DFT results

Within RPBE against the same mixture relaxed again, Ba3NiPd5 (P-3m1) (compare: mixture) is found to have an energy above the competing-phase mixture (RPBE) of 56 meV per atom.